Formula; Space group; Theory; Remark; Result
Cr1 Ga1 O3; C2/c; r²SCAN+U; -; "antiferromagnetic-to-paramagnetic transition temperature 26 K; magnetic ordering temperature in the mean-field approximation 63 K; Θ_CW -6.9 K; total magnon bandwidth W_mag 14 meV; maximum magnon velocity v_max 2.0 km/s; magnon velocity (minimum) 0.51 km/s"
NaAc3Co2O9; P321; r²SCAN+U; -; "antiferromagnetic-to-paramagnetic transition temperature 20 K; magnetic ordering temperature in the mean-field approximation 35 K; Θ_CW 29 K; total magnon bandwidth W_mag 36 meV; maximum magnon velocity v_max 1.7 km/s; magnon velocity (minimum) 1.4 km/s"
Na3AgF7; Cm; r²SCAN; -; "antiferromagnetic-to-paramagnetic transition temperature 10 K; magnetic ordering temperature in the mean-field approximation 15 K; Θ_CW -12 K; total magnon bandwidth W_mag 8.9 meV; maximum magnon velocity v_max 4.5 km/s; magnon velocity (minimum) 1.7 km/s"
Cr1 O5 P1 Zn1; C2/c; r²SCAN+U; -; "antiferromagnetic-to-paramagnetic transition temperature 31 K; magnetic ordering temperature in the mean-field approximation 78 K; Θ_CW -77 K; total magnon bandwidth W_mag 14 meV; maximum magnon velocity v_max 7.1 km/s; magnon velocity (minimum) 2.1 km/s"
Ga1 Mn1 O5 Sr2; Fmmm; r²SCAN; -; antiferromagnetic-to-paramagnetic transition temperature 188 K
CoRhSb2; Pmma; r²SCAN; The state that began with all its spins parallel has lost its moments, and lies 22 meV per spin above this order in r2SCAN, which is far less than parallel spins do in the model. So its spins don't follow the model, and none of these values can be relied on; "antiferromagnetic-to-paramagnetic transition temperature 307 K; magnetic ordering temperature in the mean-field approximation 372 K; Θ_CW -147 K; total magnon bandwidth W_mag 278 meV"
NaGdTe4; P4/nbm; r²SCAN+rVV10; -; "antiferromagnetic-to-paramagnetic transition temperature 3.4 K; magnetic ordering temperature in the mean-field approximation 8.4 K; Θ_CW -17 K; total magnon bandwidth W_mag 0.94 meV; maximum magnon velocity v_max 0.68 km/s"
K2NiTiS4; C2/c; r²SCAN+rVV10; -; "antiferromagnetic-to-paramagnetic transition temperature 12 K; magnetic ordering temperature in the mean-field approximation 28 K; Θ_CW -25 K"
Ir1 K1 Mn1 O6; P312; r²SCAN; -; "antiferromagnetic-to-paramagnetic transition temperature 168 K; magnetic ordering temperature in the mean-field approximation 326 K; Θ_CW 319 K; total magnon bandwidth W_mag 128 meV"
C2 Cs1 Mn1 O6; P-1; r²SCAN+U; -; "antiferromagnetic-to-paramagnetic transition temperature 30 K; magnetic ordering temperature in the mean-field approximation 67 K; Θ_CW 1.8 K; total magnon bandwidth W_mag 13 meV; maximum magnon velocity v_max 3.6 km/s"
Cl6 Cs1 Mo1 Tl1; P312; r²SCAN+U+rVV10; -; "antiferromagnetic-to-paramagnetic transition temperature 17 K; magnetic ordering temperature in the mean-field approximation 26 K; Θ_CW 23 K; total magnon bandwidth W_mag 9.9 meV; maximum magnon velocity v_max 1.2 km/s; magnon velocity (minimum) 0.35 km/s"
Ba1 Cu4 O17 P4 V1; P4212; r²SCAN+U; -; "antiferromagnetic-to-paramagnetic transition temperature 10 K; magnetic ordering temperature in the mean-field approximation 32 K; Θ_CW -43 K"
Ag2 Ba1 Cr1 S4; I-42m; r²SCAN; -; "antiferromagnetic-to-paramagnetic transition temperature 21 K; magnetic ordering temperature in the mean-field approximation 28 K; Θ_CW -22 K; total magnon bandwidth W_mag 7.8 meV; maximum magnon velocity v_max 4.0 km/s"
Ga3 La1 Mn1; Pm-3m; r²SCAN; -; "antiferromagnetic-to-paramagnetic transition temperature 1000 K; magnetic ordering temperature in the mean-field approximation 1300 K; Θ_CW -799 K; total magnon bandwidth W_mag 367 meV; maximum magnon velocity v_max 140 km/s"
Ca1 Mn1 O1 S1; Cmc21; r²SCAN; -; "antiferromagnetic-to-paramagnetic transition temperature 244 K; magnetic ordering temperature in the mean-field approximation 627 K; Θ_CW -688 K; total magnon bandwidth W_mag 64 meV; maximum magnon velocity v_max 23 km/s"
Rb2NiRhF6; I4/mmm; r²SCAN+U; -; "antiferromagnetic-to-paramagnetic transition temperature 165 K; magnetic ordering temperature in the mean-field approximation 265 K; Θ_CW -210 K; total magnon bandwidth W_mag 143 meV; maximum magnon velocity v_max 25 km/s; magnon velocity (minimum) 11 km/s"
In1 Mn1 O6 Pa1; P312; r²SCAN+U; -; "antiferromagnetic-to-paramagnetic transition temperature 3.1 K; magnetic ordering temperature in the mean-field approximation 5.5 K; Θ_CW -12 K; total magnon bandwidth W_mag 1.5 meV; maximum magnon velocity v_max 1.1 km/s; magnon velocity (minimum) 0.32 km/s"
Ru1 Ta1 V1; I4mm; r²SCAN; -; "antiferromagnetic-to-paramagnetic transition temperature 82 K; magnetic ordering temperature in the mean-field approximation 97 K; total magnon bandwidth W_mag 135 meV"
F2 Fe2 Li3 O8 P2; P-1; r²SCAN+U; -; "antiferromagnetic-to-paramagnetic transition temperature 25 K; magnetic ordering temperature in the mean-field approximation 40 K; Θ_CW -48 K; total magnon bandwidth W_mag 5.6 meV; maximum magnon velocity v_max 3.1 km/s; magnon velocity (minimum) 0.61 km/s"